Computed values

ZnIn$_4$ (#87)
functional: r2SCAN meta-GGA
electric field gradient (EFG) V$_{zz}$ at zinc nuclei: -0.82 ×10²¹ V/m²
zinc electric field gradient (EFG) asymmetry parameter: 0.00
magnitude of the Zn quadrupole coupling constant: 2.43 MHz
position of the highest-frequency peak in the zinc NQR spectrum: 0.730 MHz
electric field gradient (EFG) V$_{zz}$ at indium nuclei: 0.32 ×10²¹ V/m²
indium electric field gradient (EFG) asymmetry parameter: 0.34

K2BiMoO4(PO4) (Ibca)
functional: r2SCAN meta-GGA
K/μ: 2.74
compressional wave velocity: 4.36 km/s
shear-wave speed c$_s$: 2.16 km/s
average speed of sound: 2.42 km/s
θ$_D$: 282 K
κ$_L$,min: 0.74 W/m·K

BaCd$_2$Al (#63)
functional: DFT-LDA
remark: doubtful: it includes the strain energy of another functional's geometry
formation enthalpy: -0.27 eV/atom

C36 MgNi2 (P63/mmc)
functional: r2SCAN meta-GGA
⟨q$_{Bader}$⟩(Mg): 1.59 e
⟨q$_{Bader}$⟩(Ni): -0.80 e

Mn$_3$CoGe$_4$ (#146), double counting: fixed, bands: r2scan, kelvin: 600
functional: r²SCAN+DMFT at 600 K with a fixed double counting
proportion of states on the magnetic ions at the poorer edge of the DMFT band gap, defined as 0 if the gap is absent or set by a broad band: 0.00 %

InAlP$_2$Se$_8$ (#16)
functional: r²SCAN+rVV10
formation enthalpy: -0.34 eV/atom

Ba3Mo2O2(PO4)4 (P-1), (010) surface, ending in O over O and Ba2O2
functional: r²SCAN+U
surface energy γ: 0.48 J m-2

LaSbO$_4$ (#14), oxygen vacancy, 4e Wyckoff site, (x, y, z) = (0.09, 0.12, 0.33)
functional: r²SCAN with HSE06 band edges
remark: further charges may be stable
zero-phonon line (ZPL) for hole capture at q = +1: 2.50 eV
E$_{rel}$ (h⁺ capture at q = +1): 1.63 eV
mean energy of the phonons coupled to hole capture by a centre of charge +1: 43 meV
lower bound on the electron–phonon coupling strength (Huang–Rhys S) for hole capture at defect charge +1: 38.2
classical barrier for nonradiative hole capture in charge state +1: 0.12 eV
E$_{em}$ (radiative h⁺ capture, initial charge +1): 0.87 eV

Hg$_2$Ge$_2$AsP$_3$ (#5), 600 K
functional: r2SCAN meta-GGA
cubic anharmonic force as a percentage of the harmonic force at classical thermal displacements: 26
percentage of the inverse lifetime of heat-carrying phonons due to four-phonon collisions: 31
coherence contribution to lattice thermal conductivity in percent: 11

TaCo2Al (Fm-3m)
functional: HSE06 hybrid DFT
frequency of the lowest Γ-point optical mode (negative values denote imaginary frequencies): 196.2 1/cm

Y on a HfSiO$_4$ substrate
functional: r²SCAN with HSE06 band edges
remark: a learned potential made the glass; doubtful
p-type barrier height: 5.11 eV

CuPt-ordered GaAlAs$_2$ (#160), electrons
functional: r²SCAN+SOC
Seebeck coefficient α for a doping density of 1e+18/cm³ at 300 K: -201 μV/K
Seebeck coefficient α for a doping density of 1e+19/cm³ at 300 K: -69 μV/K
Seebeck coefficient α for a doping density of 1e+20/cm³ at 300 K: -73 μV/K

TiIr$_4$Zn$_2$Ge (#123)
functional: r2SCAN meta-GGA
⟨q$_{Bader}$⟩(Ti): 1.62 e
⟨q$_{Bader}$⟩(Ir): -0.88 e
⟨q$_{Bader}$⟩(Zn): 0.59 e
⟨q$_{Bader}$⟩(Ge): 0.71 e

Pb$_2$OClF(010) covered by CuAl$_2$(110)
functional: r²SCAN+rVV10
remark: this method failed a lab check: work of separation
interface separation energy: 0.47 J m-2

CaY$_5$P$_2$S$_4$ (#12)
functional: r2SCAN meta-GGA
minimum plasma frequency over polarization directions: 4.42 eV
plasma frequency anisotropy ω$_p$,mid/ω$_p$,max along the principal axes: 0.90
solar absorptance of a flat surface: 47 %
visible light transmission (VLT) at 10 nm film thickness: 90 %
quasi-static Q$_{LSPR}$ (−ε$_1$/ε$_2$) at 633 nm: 0.07
reflectivity at 633 nm: 19 %

Y$_2$TiNi$_3$Ge$_4$ (#115)
functional: r2SCAN meta-GGA
per-atom electron population of the occupied Y(4d) states: 2.1
centroid of the occupied Y 4d PDOS (E$_F$ = 0): -2.79 eV
per-atom electron population of the occupied Ti(3d) states: 2.9
centroid of the occupied Ti 3d PDOS (E$_F$ = 0): -1.68 eV
per-atom electron population of the occupied Ni(3d) states: 8.9
centroid of the occupied Ni 3d PDOS (E$_F$ = 0): -2.13 eV

MnCo (#25)
functional: r2SCAN meta-GGA
DOS at E$_F$: 0.61 per eV per atom

Li$_3$PaV$_2$Te$_6$ (#12)
functional: r²SCAN+rVV10
energy above hull (E$_{hull}$): 0.0 meV/atom
E$_{coh}$: 3.99 eV/atom
crystal density: 6.16 g/cm³
heat of formation with spin-orbit effects included: -0.945 eV/atom

BaZnP2O7 (P-1), holes
functional: r²SCAN+SOC
remark: The holes are so heavy that they may hop rather than move in bands, which the calculation assumes
peak relaxation-time-normalized power factor at 300 K: 5.3 ×10¹⁰ W/(m K² s)
peak relaxation-time-normalized power factor at 600 K: 6.3 ×10¹⁰ W/(m K² s)
peak relaxation-time-normalized power factor at 900 K: 8.6 ×10¹⁰ W/(m K² s)

Li(NH3)I (Cmc21)
functional: r²SCAN+rVV10
computed minimum direct band gap: 4.69 eV
computed energy gap including spin-orbit interaction: 4.40 eV

NiAu$_2$Te$_2$ (#72)
functional: r2SCAN meta-GGA
modulus of the Ni atomic spin moment with SO coupling: 0.18 μB

PdSn4 (Ccce), on the lattice of AuSn4
functional: r2SCAN meta-GGA
remark: without LO-TO splitting
highest optical phonon frequency at Γ: 138 1/cm

CdZnTe2 (Cm), N on Te's site, site 2a at 0.68 0 0.53, in the growth that favours it most
functional: r²SCAN+rVV10 with HSE06 band edges
formation energy with the Fermi level at midgap: 2.12 eV

KTcCl$_3$ (#15)
functional: HSE06 hybrid DFT
computed band gap E$_g$: 3.28 eV

Na4Mn3CrS8 (C2/m)
functional: r2SCAN meta-GGA
net spin moment: 0.06 Bohr magnetons per atom

ThNi$_2$(0001) covered by Ni(111)
functional: r²SCAN+rVV10
interface separation energy: 4.12 J m-2
minimum atom–atom distance between film and substrate: 2.40 Å
work function of Ni minus that of ThNi$_2$: 0.37 eV

Zr$_3$Se$_2$Te$_4$ (#164), ε$_{biax}$ = -0.75% in the (0001) plane
functional: HSE06+D3(BJ)
mean atomic volume: 26.1 Å³/atom

SrGa2As2 (P2/m), Sn on As's site, site 2n at 0.26 0.5 0.53, in the growth that favours it most
functional: r²SCAN with HSE06 band edges
formation energy with the Fermi level at midgap: 0.47 eV

L10 PtHg
functional: LAK
sound velocity, longitudinal: 2.89 km/s
transverse sound speed c$_T$: 1.22 km/s
θ$_D$: 153 K
measured: PtHg (tetragonal, P4/mmm): Debye temperature 206 K (from recoil-free fraction, in two-phase PtHg/Hg2Pt sample, 199Hg Mössbauer spectroscopy)

La$_4$IrPt$_3$ (#25)
functional: r2SCAN meta-GGA
bulk modulus B$_0$: 92 GPa

Sr$_2$ZnSbN (#11), (10$\bar{1}$) surface plane, Sb termination above Sr
functional: r²SCAN+rVV10
perpendicular relaxation of the outermost antimony atoms away from the slab's central plane: -0.12 Å

In$_3$AlPAs$_3$ (#25), at 4 GPa
functional: B3LYP
mean atomic volume: 25.7 Å³/atom